Simulation summary

Crystal, Symmetry, Theory, Result
trigonal TiRhZn, #164, DFT-PBEsol, volume of the conventional unit cell (6 atoms) 85.03 Å³; volume per atom 14.17 Å³
rhombohedral Ba₂Hf₇O₁₆, #148, r²SCAN+rVV10, volume of the conventional unit cell (hexagonal axes) 962.2 Å³; number of atoms in the cell 75
rhombohedral YSc₄N₅, #166, SevenNet-0 (machine-learned potential), "volume of the conventional unit cell (hexagonal axes, Z = 3) 365.5 Å³"
Zr2TiNi3PdAs4, Pm, DFT-r2SCAN, volume of the conventional unit cell (Z = 1) 177.3 Å³
orthorhombic Y₂GeO₅, #36, DFT-PBEsol, volume of the conventional unit cell 422.8 Å³; number of formula units Z 4; volume per atom 13.21 Å³
Ag16Hg8MoSi7O32, P2, DFT-r2SCAN, volume of the conventional unit cell (64 atoms) 933.8 Å³
Mg2HfTaN4, P2/m, DFT-PBEsol, volume of the conventional unit cell (8 atoms) 85.22 Å³
Fe4Ni15Ge, P4/mmm, DFT-r2SCAN, volume of the conventional unit cell (20 atoms) 218.0 Å³
InAlS2, C2/c, DFT-r2SCAN, volume of the conventional unit cell 397.2 Å³; number of formula units Z 4; volume per atom 24.82 Å³
tetragonal RbMg₄As₃, #123, DFT-HSE06, volume of the conventional unit cell 209.8 Å³; number of atoms in the cell 8
Li2HgSiSe4, C2, PET-OMAD-S (machine-learned potential), volume of the conventional unit cell (Z = 2) 382.2 Å³; volume per atom 23.89 Å³
orthorhombic HfAu₅, #65, DFT-PBEsol, volume of the conventional unit cell 210.7 Å³; number of formula units Z 2